Calculated properties

La4Au3Sb8 in P-4m2 | r2SCAN+rVV10 | atomic volume 27 Å3/atom
VFeRhPt in Pmmm, +1% axial strain in the [001] direction | r2SCAN (remark: doubtful) | N(E) within ~0.2 eV of EF 0.507 states/eV per atom | Fermi velocity averaged over the Fermi surface 3.917 10⁵ m/s | degree of spin polarisation around EF -75.41 % | maximum spin magnetic moment on a single atom 3.160 μB | total energy per atom referenced to zero strain 0.920 meV per atom | applied uniaxial stress (σ > 0 for tension) 2.035 GPa
SrCd(OH)2Cl2 in P3m1 | HSE06 | calculated VBM–CBM gap 4.7 eV
BiMnSe2I in C2/m | r2SCAN+rVV10 | C44 21.4 GPa | C55 23.1 GPa | C66 32.3 GPa | C15 6.4 GPa | C25 5.6 GPa | C35 -4.2 GPa
CaCd2Sb2 in P-3m1, p-type carriers | HSE06 + SOC | max. power factor/τ (T = 300 K) 5.0 ×10¹⁰ W/(m K² s) | max. power factor/τ (T = 600 K) 13 ×10¹⁰ W/(m K² s) | max. power factor/τ (T = 900 K) 23 ×10¹⁰ W/(m K² s)
La2Ag4InSn3 in P-4m2 | r2SCAN | electric field gradient Vzz at La 6.09 ×10²¹ V/m² | EFG asymmetry parameter η at the La site 0.37 | abs(CQ) for La 30.3 MHz | highest ν_NQR(La) 6.41 MHz | electric field gradient Vzz at In -11.2 ×10²¹ V/m² | EFG asymmetry parameter η at the In site 0.00
BaMg4Ge2 in P42/mnm | r2SCAN | L* 80 | a* -4 | colour coordinate b* 2 | C* (CIELAB color) 5
Ti2CrIr in P4/mmm | r2SCAN | bare Drude plasma energy 4.26 eV | minimum Drude plasma frequency over polarization directions 4.21 eV | ħω of the lowest plasmon 14.08 eV | solar energy absorption of an opaque layer 43 % | visible light transmission (VLT) through a 10 nm film 15 % | energy width ΔE of the hyperbolic window 0.00 eV
Ba3Pu4O12 in C2/m | r2SCAN+U | largest on-site spin moment (sphere-integrated) 3.49 μB | average spin splitting in the highest 1 eV of occupied states 0.038 eV | mean spin splitting ⟨ΔEs⟩ of the empty bands (lowest 1 eV) 0.005 eV
ceria (CeO2) in Fm-3m, Sc on Ce's site next to a vacancy of O | HSE06 | complex binding energy (positive = bound) for Sc(Ce)^{0} + v(O)^{2+} ⇌ (Sc(Ce)-v(O))^{2+} 0.67 eV | complex binding energy (positive = bound) for Sc(Ce)^{-} + v(O)^{2+} ⇌ (Sc(Ce)-v(O))^{+} 0.77 eV
ScHfV2P2 in I4mm | PET-OMAD-S (machine-learned potential) | atomic volume 15 Å3/atom
Sr6As2PCl3 in C2/m | r2SCAN | electronic band gap at the r2SCAN level without SOC 1.65 eV